Mg$_{2}$GeO$_{4}$ (Imma, orthorhombic) by r2SCAN+rVV10 → magnetic moment per formula unit 0.00 μB
MnNiF$_{8}$ (P$\bar{4}$2$_{1}$m, tetragonal) by r2SCAN+rVV10 → total spin moment 0.00 μB per formula unit
Cs6AlSb3 (P63/mmc) by r2SCAN+rVV10 → magnetic moment 0.00 μB per formula unit
V$_{2}$Ag$_{4}$O$_{7}$ (P$\bar{3}$m1, trigonal) by PBE+U → magnetic moment 0.00 μB per formula unit
IrRhBi$_{2}$Se$_{2}$ (P2$_{1}$, monoclinic) by r2SCAN+rVV10 → magnetic moment 0.00 μB per formula unit
Y$_{2}$Se$_{3}$ (Fddd, orthorhombic) by HSE06+D3 → total magnetic moment 0.00 μB per formula unit
MgMnAu2 (Fm-3m) by DFT (r2SCAN) → net moment per formula unit 4.30 μB
CoOF (Pmn2$_{1}$, orthorhombic) by r2SCAN+U → total magnetic moment 0.00 μB per formula unit
GaCaSi (P$\bar{6}$m2, hexagonal) by DFT (r2SCAN) → total magnetic moment 0.00 μB per formula unit
Ir$_{5}$Lu$_{6}$Li$_{25}$ (P4/mmm, tetragonal) by DFT (r2SCAN) → magnetic moment per formula unit 0.00 μB
BiGeO$_{4}$ (I4$_{1}$/a, tetragonal) by r2SCAN+rVV10 → magnetic moment 0.00 μB per formula unit
AlZnRb$_{2}$As$_{2}$Br (I$\bar{4}$m2, tetragonal) by DFT (r2SCAN) → magnetic moment 0.00 μB/formula unit
NbUC$_{2}$ (R$\bar{3}$m, rhombohedral) by DFT (r2SCAN) → total magnetic moment 0.00 μB/formula unit
Fe$_{3}$NbLi$_{4}$O$_{8}$ (C2/m, monoclinic) by PBE+U (remark: another spin order may be lower) → net magnetic moment 2.99 μB per formula unit
Nb$_{3}$PaO$_{10}$ (P6mm, hexagonal) by r2SCAN+rVV10 → total magnetic moment 0.00 μB per formula unit
Y$_{2}$PPo (R$\bar{3}$m, rhombohedral) by r2SCAN+rVV10 → net moment per formula unit 0.00 μB
Ba$_{3}$Fe$_{3}$Ge$_{2}$TaO$_{14}$ (P321, trigonal) by hybrid DFT (HSE06) (remark: the magnetic order is undecided) → total spin moment 5.00 μB per formula unit
Rh$_{3}$Ce (Pm$\bar{3}$m, cubic) by DFT (PBE) → total magnetic moment 0.00 μB per formula unit
NbMnO$_{4}$ (I$\bar{4}$m2, tetragonal) by r2SCAN+U → net magnetic moment 4.00 μB/formula unit
ZnSn2Sb2 (Imma) by r2SCAN+rVV10 → net magnetic moment 0.00 μB per formula unit
Cd$_{2}$PdRhH (P4/mmm, tetragonal) by DFT (r2SCAN) → total magnetic moment 0.00 μB per formula unit
SnBa$_{3}$N (P4/mmm, tetragonal) by DFT (r2SCAN) (remark: the magnetic order is undecided) → net moment per formula unit 0.84 μB
FeNi (P4/mmm, tetragonal) by DFT (PBEsol) → magnetic moment 2.93 μB/formula unit
CdPd$_{2}$Dy$_{2}$ (P4/mbm, tetragonal) by rMS-RPBEl (remark: other calculations of this phase find no net moment) → magnetic moment per formula unit 9.49 μB